First-principles data

When Nb<sub>2</sub>NiS<sub>4</sub> [Pnnm] is calculated with r2SCAN meta-GGA, the shortest Ni–S distance is 2.38 angstrom and the shortest Nb–S distance is 2.47 angstrom.
We ran r²SCAN+U on monoclinic Tl2UBr4F2 [C2/m, no. 12] and found that its shortest U–F distance is 2.06 angstrom, its shortest U–Br distance is 2.86 angstrom and its shortest Tl–F distance is 3.29 angstrom.
We ran r²SCAN+rVV10 on Rb<sub>2</sub>Ag<sub>2</sub>SrBr<sub>6</sub> [C2/m] and found that its shortest Ag–Br distance is 2.56 angstrom, its shortest Sr–Br distance is 3.01 angstrom and its shortest Rb–Br distance is 3.39 angstrom.
When La<sub>8</sub>Au<sub>2</sub>Si [C2/m] is calculated with r2SCAN meta-GGA, the shortest La–Au distance is 3.02 angstrom and the shortest La–Si distance is 3.12 angstrom.
When RaIr<sub>2</sub>O<sub>6</sub> [P-31m] is calculated with r2SCAN meta-GGA, the shortest Ir–O distance is 1.96 angstrom and the shortest Ra–O distance is 2.77 angstrom.
When Ce<sub>2</sub>PaNp<sub>3</sub>P<sub>6</sub> [C2/m] is calculated with r2SCAN meta-GGA, the shortest Pa–P distance is 2.83 angstrom, the shortest Np–P distance is 2.86 angstrom and the shortest Ce–P distance is 2.92 angstrom.
When RbCu<sub>2</sub>TaTe<sub>4</sub> [Ama2] is calculated with r²SCAN+rVV10, the shortest Cu–Te distance is 2.58 angstrom, the shortest Ta–Te distance is 2.61 angstrom and the shortest Rb–Te distance is 3.61 angstrom.
When Nd(OH)Se [P2<sub>1</sub>/m] is calculated with r2SCAN meta-GGA, the shortest O–H distance is 0.97 angstrom, the shortest Nd–O distance is 2.44 angstrom and the shortest H–Se distance is 2.91 angstrom.